Calculated properties

We ran r2SCAN meta-GGA on orthorhombic NSnTi3 (No. 63) and found that its elastic stiffness constant C44 is 55.8 GPa, its elastic stiffness constant C55 is 96.2 GPa and its elastic stiffness constant C66 is 102 GPa.